DFT-r2SCAN run on Tutton's salt Cs2Mg(SO4)2·6H2O finished: conduction-band effective mass = 0.51 m_0
DFT-r2SCAN run on CsNa2SbSe4 (I-42m) finished: conduction-band effective mass = 0.81 m_0